When ZrOTe in P4/nmm is calculated with r2SCAN+rVV10, the lattice thermal conductivity along [001] at room temperature obtained by solving the BTE with r2SCAN force constants is 2.09 W/mK, the mean free path above which phonons carry half of the heat at room temperature (Boltzmann transport, r²SCAN) is 56.8 nm and the 4-phonon to total scattering rate ratio for heat-carrying modes (phonon BTE, r2SCAN, 300 K) is 4.0 %. When CdHfO<sub>3</sub> in R-3, no. 148 (temperature: 300) is calculated with DFT-r2SCAN, the lattice thermal conductivity along [001] at room temperature obtained by solving the BTE with r2SCAN force constants is 5.93 W/mK. When PoSe<sub>2</sub> in P-3m1, no. 164 (temperature: 300) is calculated with r2SCAN+rVV10, the lattice thermal conductivity along [001] at room temperature obtained by solving the BTE with r2SCAN force constants is 1.47 W/mK.